DFT results

## NiSe5SF2 (P1)
evGW@r2SCAN results
remark: doubtful: the step to a band edge, which was taken from another method's bands, may not hold here
calculated smallest direct gap: 2.488 eV